Task: estimate the r2SCAN result for YFe2Si2 (I4/mmm).
Answer: heat capacity C_v at 50 K 18.0 J/(mol K), heat capacity C_v at 100 K 56.5 J/(mol K), heat capacity C_v at 200 K 96.5 J/(mol K), heat capacity C_v at 298 K 110.0 J/(mol K), heat capacity C_v at 600 K 121.0 J/(mol K) and heat capacity C_v at 1000 K 123.5 J/(mol K)

Task: estimate the r2SCAN+rVV10 result for amorphous Ge36P7Se51S6 (remark: a learned potential made the glass).
Answer: vibrational entropy S_vib at 300 K 4.55 k_B per atom and ZPVE 30.8 meV atom⁻¹

Task: estimate the r2SCAN result for ordered Ba0.5Ca0.5Pd (R-3m).
Answer: formation energy relative to the convex hull 93 meV atom⁻¹, E_coh 3.62 eV per atom, N(E_F) 0.23 per eV per atom, band-structure Sommerfeld coefficient γ_band 1.08 mJ/(mol K²) and density 5.82 g/cm3

Task: estimate the r2SCAN result for ScZrZn (I4mm).
Answer: formation energy relative to the convex hull 49 meV atom⁻¹, E_coh 3.95 eV per atom, N(E_F) 1.13 per eV per atom, band-structure Sommerfeld coefficient γ_band 7.95 mJ/(mol K²) and density 5.49 g/cm3

Task: estimate the r2SCAN result for Ta4CoRh (P4/mcc).
Answer: formation energy relative to the convex hull 55 meV atom⁻¹, E_coh 7.26 eV per atom, N(E_F) 0.67 per eV per atom, band-structure Sommerfeld coefficient γ_band 9.42 mJ/(mol K²), density 15.19 g/cm3 and formation energy per atom including spin-orbit coupling -0.267 eV per atom

Q: What does r2SCAN give for Sc2Zn16Sn (R3m)?
A: The formation energy relative to the convex hull is 28 meV atom⁻¹, the E_coh is 2.02 eV per atom, the N(E_F) is 0.24 per eV per atom, the band-structure Sommerfeld coefficient γ_band is 10.6 mJ/(mol K²), the density is 7.08 g/cm3 and the formation energy per atom including spin-orbit coupling is -0.181 eV per atom.

Q: What does r2SCAN give for SrGa2O4 (P21/c)?
A: The entropy of lattice vibrations at 50 K is 13.3 J/(mol K), the entropy of lattice vibrations at 100 K is 44.8 J/(mol K), the entropy of lattice vibrations at 200 K is 104.3 J/(mol K), the entropy of lattice vibrations at 298 K is 153.3 J/(mol K), the entropy of lattice vibrations at 600 K is 258.3 J/(mol K) and the entropy of lattice vibrations at 1000 K is 343.7 J/(mol K).

Task: estimate the r2SCAN result for Sc10RuAl3 (P63/mmc).
Answer: formation energy relative to the convex hull 6 meV atom⁻¹, E_coh 4.45 eV per atom, N(E_F) 0.73 per eV per atom, band-structure Sommerfeld coefficient γ_band 24.2 mJ/(mol K²) and density 3.43 g/cm3

Task: estimate the PBEsol+DMFT result for PdPt2Sb2 (R-3m) (-1% uniaxial strain along [11-20]).
Answer: linear specific heat coefficient γ 4.230 mJ/(mol K²)

Q: What does r2SCAN+rVV10 give for BaSb3 (C2/m)?
A: The heat capacity C_v at 50 K is 56.4 J/(mol K), the heat capacity C_v at 100 K is 83.6 J/(mol K), the heat capacity C_v at 200 K is 95.2 J/(mol K), the heat capacity C_v at 298 K is 97.6 J/(mol K), the heat capacity C_v at 600 K is 99.2 J/(mol K) and the heat capacity C_v at 1000 K is 99.6 J/(mol K).

Task: estimate the PBEsol+DMFT result for CaRu2S5O (Cm).
Answer: linear specific heat coefficient γ 10.566 mJ/(mol K²)

Q: What does PET-OMAD-S (machine-learned potential) give for half-Heusler MgPtSb?
A: The α_V/3 (300 K) is 13.23 ppm/K, the Grüneisen coefficient at a temperature of 300 K is 1.978, the constant-pressure heat capacity (Cp) at 300 K is 72.75 J/(mol K) and the entropy (298.15 K) is 109.86 J/(mol K).

Q: What does r2SCAN give for CaPtP (I41md)?
A: The formation energy relative to the convex hull is 16 meV atom⁻¹, the E_coh is 4.99 eV per atom, the N(E_F) is 0.31 per eV per atom, the band-structure Sommerfeld coefficient γ_band is 2.16 mJ/(mol K²), the density is 7.55 g/cm3 and the formation energy per atom including spin-orbit coupling is -1.255 eV per atom.

Q: What does r2SCAN+U+rVV10 give for Tl2MnI2Br4 (C2/m)?
A: The formation energy relative to the convex hull is 128 meV atom⁻¹, the N(E_F) is 0.03 per eV per atom, the band-structure Sommerfeld coefficient γ_band is 0.54 mJ/(mol K²), the density is 5.99 g/cm3 and the formation energy per atom including spin-orbit coupling is -0.690 eV per atom.

Q: What does r2SCAN+U give for NaNi(SO4)F (C2/c)?
A: The heat capacity C_v at 50 K is 26.4 J/(mol K), the heat capacity C_v at 100 K is 65.6 J/(mol K), the heat capacity C_v at 200 K is 113.6 J/(mol K), the heat capacity C_v at 298 K is 140.0 J/(mol K), the heat capacity C_v at 600 K is 176.8 J/(mol K) and the heat capacity C_v at 1000 K is 190.4 J/(mol K).

Q: What does r2SCAN give for AuAlS2 (R-3m)?
A: The entropy of lattice vibrations at 50 K is 18.4 J/(mol K), the entropy of lattice vibrations at 100 K is 41.6 J/(mol K), the entropy of lattice vibrations at 200 K is 83.6 J/(mol K), the entropy of lattice vibrations at 298 K is 116.0 J/(mol K), the entropy of lattice vibrations at 600 K is 180.8 J/(mol K) and the entropy of lattice vibrations at 1000 K is 230.4 J/(mol K).

Task: estimate the r2SCAN result for Sc2Cr4Si5 (Ibam).
Answer: formation energy relative to the convex hull 3 meV atom⁻¹, E_coh 4.60 eV per atom, N(E_F) 0.51 per eV per atom, band-structure Sommerfeld coefficient γ_band 13.2 mJ/(mol K²) and density 4.81 g/cm3

Task: estimate the r2SCAN+rVV10 result for CrMo2Se2S4 (R3m).
Answer: entropy of lattice vibrations at 50 K 14.4 J/(mol K), entropy of lattice vibrations at 100 K 54.0 J/(mol K), entropy of lattice vibrations at 200 K 143.1 J/(mol K), entropy of lattice vibrations at 298 K 216.0 J/(mol K), entropy of lattice vibrations at 600 K 360.9 J/(mol K) and entropy of lattice vibrations at 1000 K 472.5 J/(mol K)

Task: estimate the r2SCAN+rVV10 result for C3H4LiN7O (P-1).
Answer: entropy of lattice vibrations at 50 K 16 J/(mol K), entropy of lattice vibrations at 100 K 51 J/(mol K), entropy of lattice vibrations at 200 K 117 J/(mol K), entropy of lattice vibrations at 298 K 174 J/(mol K), entropy of lattice vibrations at 600 K 326 J/(mol K) and entropy of lattice vibrations at 1000 K 480 J/(mol K)

Task: estimate the r2SCAN result for Pt5Be4Zn (P4/mmm).
Answer: formation energy relative to the convex hull 0.0 meV atom⁻¹, E_coh 5.26 eV per atom, N(E_F) 0.15 per eV per atom, band-structure Sommerfeld coefficient γ_band 3.5 mJ/(mol K²), density 15 g/cm3 and formation energy per atom including spin-orbit coupling -0.732 eV per atom

Q: What does PBEsol+DMFT give for Cu3Au-type PtNi3?
A: The linear specific heat coefficient γ is 38.864 mJ/(mol K²).

Task: estimate the r2SCAN+rVV10 result for Sr2GeSe2S2 (P21/m).
Answer: entropy of lattice vibrations at 50 K 41.3 J/(mol K), entropy of lattice vibrations at 100 K 105.0 J/(mol K), entropy of lattice vibrations at 200 K 199.5 J/(mol K), entropy of lattice vibrations at 298 K 262.5 J/(mol K), entropy of lattice vibrations at 600 K 380.1 J/(mol K) and entropy of lattice vibrations at 1000 K 468.3 J/(mol K)

Q: What does r2SCAN give for NiBi2?
A: The volume change vs. the unreacted elements is -14.09 %, the formation enthalpy is 6.12 kJ/mol, the energy relative to competing phases is 6.12 kJ/mol, the Young's modulus is 49.900 GPa, the bulk modulus is 43.3 GPa and the G is 19.1 GPa.

Q: What does r2SCAN, harmonic give for CaO2 (C2/c)?
A: The first phonon band gap edge ratio from r2SCAN (upper/lower, 1 when there is no gap) is 1.72, the vibrational zero-point energy at the r²SCAN level is 62.3 meV atom⁻¹ and the DFT (r2SCAN) vibrational entropy at T = 298 K is 58.8 J/(mol K).

Q: What does r2SCAN give for Dy2Fe3Si5 (P4/mnc)?
A: The formation energy relative to the convex hull is 1 meV atom⁻¹, the N(E_F) is 0.28 per eV per atom, the band-structure Sommerfeld coefficient γ_band is 6.6 mJ/(mol K²), the density is 7.24 g/cm3 and the total magnetic moment without the 4f contribution is 0.00 μB per formula unit.

Task: estimate the r2SCAN result for BaPd (Cmcm).
Answer: entropy of lattice vibrations at 50 K 24.4 J/(mol K), entropy of lattice vibrations at 100 K 52.6 J/(mol K), entropy of lattice vibrations at 200 K 85.4 J/(mol K), entropy of lattice vibrations at 298 K 105.0 J/(mol K), entropy of lattice vibrations at 600 K 139.6 J/(mol K) and entropy of lattice vibrations at 1000 K 165.2 J/(mol K)

Q: What does r2SCAN+U give for Ba10NiTi8NbO30 (I4/mmm)?
A: The formation energy relative to the convex hull is 15 meV atom⁻¹, the N(E_F) is 0.11 per eV per atom, the band-structure Sommerfeld coefficient γ_band is 13.0 mJ/(mol K²) and the density is 6.12 g/cm3.

Task: estimate the r2SCAN result for FePt6Cu (Fm-3m).
Answer: formation energy relative to the convex hull 16 meV atom⁻¹, E_coh 5.54 eV per atom, N(E_F) 0.83 per eV per atom, band-structure Sommerfeld coefficient γ_band 15.60 mJ/(mol K²), density 18.41 g/cm3 and formation energy per atom including spin-orbit coupling -0.192 eV per atom

Task: estimate the PBEsol+DMFT result for Ba2RuMgN (P4/mmm).
Answer: linear specific heat coefficient γ 7.335 mJ/(mol K²)

Q: What does PBEsol+DMFT give for WRu (Pm-3m) (at the lattice parameters of TiRu)?
A: The linear specific heat coefficient γ is 13.922 mJ/(mol K²).

Task: estimate the PBEsol+DMFT result for MoGe2C3 (P3m1) (at the lattice parameters of MoSi2C3).
Answer: linear specific heat coefficient γ 2.814 mJ/(mol K²)

Task: estimate the PET-OMat, harmonic, on a structure that the potential relaxed and DFT didn't result for Y4B3 (Pmma).
Answer: ω_upper/ω_lower of the lowest phonon gap (MLIP, 1 if none) 1.42, vibrational zero-point energy calculated with a machine learning force field 53.9 meV atom⁻¹ and S_vib (298 K, MLIP) 184.1 J/(mol K)